{"formula": "triclinic RbScTeSe", "sg": "P1", "xc": "hybrid DFT (HSE06)", "remark": "doubtful: it includes the strain energy of another functional's geometry", "alloy formation enthalpy from the R-3m parent compounds RbScTe2 and RbScSe2 [meV per atom]": 16.58}